formula; symmetry; theory; result
Cs3Sn2I2Br5; I4/mmm, tetragonal; r2SCAN+rVV10; "shortest Sn–Br distance 2.89 angstrom; shortest Sn–I distance 3.12 angstrom; shortest Cs–I distance 3.81 angstrom; shortest Cs–Br distance 3.82 angstrom"
Ba(OH)At; Pnma, orthorhombic; r2SCAN+rVV10; "shortest O–H distance 0.97 angstrom; shortest Ba–O distance 2.61 angstrom; shortest H–At distance 3.26 angstrom"
cubic yttrium oxyfluoride; F-43m, cubic; DFT-r2SCAN; "shortest Y–F distance 2.33 angstrom; shortest Y–O distance 2.33 angstrom"
neodymium iridate pyrochlore; -; DFT-r2SCAN; "shortest Ir–O distance 2.02 angstrom; shortest Nd–O distance 2.25 angstrom"
LaRhSi2; Cmcm, orthorhombic; DFT-r2SCAN; "shortest Rh–Si distance 2.38 angstrom; shortest La–Si distance 3.22 angstrom"
indium(I) chloride (InCl); Cmcm, orthorhombic; r2SCAN+rVV10; shortest In–Cl distance 2.81 angstrom
C14H16S4; P-1, triclinic; r2SCAN+rVV10; "shortest C–H distance 1.09 angstrom; nearest-neighbour C–C distance 1.34 angstrom; shortest C–S distance 1.74 angstrom"
GeRuTe; P2_1/c, monoclinic; DFT-r2SCAN; "shortest Ge–Ru distance 2.47 angstrom; shortest Ru–Te distance 2.61 angstrom"
CsC8; P6/mmm; DFT-r2SCAN; "nearest-neighbour C–C distance 1.43 angstrom; shortest Cs–C distance 3.34 angstrom"
Zr3Ir2Zn; Pmma; DFT-r2SCAN; "shortest Zr–Ir distance 2.75 angstrom; shortest Zr–Zn distance 2.84 angstrom"
MgIrSn; F-43m, cubic; DFT-r2SCAN; "shortest Ir–Sn distance 2.70 angstrom; shortest Mg–Ir distance 2.70 angstrom"
Ba2GeS4; Pnma; r2SCAN+rVV10; "shortest Ge–S distance 2.19 angstrom; shortest Ba–S distance 3.11 angstrom"
lithium monophosphide (LiP); P2_1/c, monoclinic; DFT-r2SCAN; "nearest-neighbour P–P distance 2.21 angstrom; shortest Li–P distance 2.57 angstrom"
Ni12SiAs3; P4/mmm, tetragonal; DFT-r2SCAN; "nearest-neighbour Ni–Ni distance 2.44 angstrom; shortest Ni–Si distance 2.44 angstrom; shortest Ni–As distance 2.49 angstrom"
Sr3Rh2Zn4; C2/m; DFT-r2SCAN; "shortest Rh–Zn distance 2.45 angstrom; shortest Sr–Zn distance 3.22 angstrom; shortest Sr–Rh distance 3.24 angstrom"
CeHBr2; P63/mmc; r2SCAN+rVV10; "shortest Ce–H distance 2.33 angstrom; shortest Ce–Br distance 3.03 angstrom"
WCoPt6; C2/m, monoclinic; DFT-r2SCAN; "shortest W–Pt distance 2.72 angstrom; nearest-neighbour Pt–Pt distance 2.73 angstrom; shortest Co–Pt distance 2.76 angstrom"
BaAg2Si2; P4/nmm, tetragonal; DFT-r2SCAN; "shortest Ag–Si distance 2.63 angstrom; shortest Ba–Ag distance 3.46 angstrom"
Ta2RhPt; Cmmm; DFT-r2SCAN; "shortest Rh–Pt distance 2.82 angstrom; nearest-neighbour Ta–Ta distance 2.82 angstrom"
TaPt8Al2; C2/m, monoclinic; DFT-r2SCAN; "shortest Pt–Al distance 2.55 angstrom; shortest Ta–Pt distance 2.69 angstrom"
Ag12GaAl3; P4/mmm, tetragonal; DFT-r2SCAN; "nearest-neighbour Ag–Ag distance 2.86 angstrom; shortest Ag–Al distance 2.86 angstrom; shortest Ag–Ga distance 2.87 angstrom"
η-MgZn2; -; DFT-r2SCAN; "nearest-neighbour Zn–Zn distance 2.52 angstrom; shortest Mg–Zn distance 3.01 angstrom"
Ti4Bi3; I-43d; DFT-r2SCAN; shortest Ti–Bi distance 2.93 angstrom
C8H8HoNO9; P-1, triclinic; r2SCAN+rVV10; "shortest H–O distance 0.97 angstrom; shortest N–H distance 1.05 angstrom; shortest H–C distance 1.08 angstrom; shortest C–O distance 1.23 angstrom; nearest-neighbour C–C distance 1.39 angstrom; shortest Ho–O distance 2.24 angstrom"